First-principles data

Compound & Space group & Functional & Remark & Result \\
\hline
triclinic Br$_{6}$PdSe$_{2}$ & No. 2 & r²SCAN+rVV10 & without LO-TO splitting & highest optical phonon frequency at Γ 278 cm-1 \\
orthorhombic NPtTi$_{3}$ & No. 47 & HSE06 & - & mean atomic volume 13 Å^3/atom \\
FeSn3Te & Pm-3m & r²SCAN+rVV10 & - & single-crystal elastic constant C11 140 GPa; single-crystal elastic constant C12 48.6 GPa; single-crystal elastic constant C44 39.7 GPa \\
orthorhombic Cu$_{2}$GeTe$_{4}$Tl$_{2}$ & No. 42 & HSE06 & - & calculated bandgap 0.6 eV \\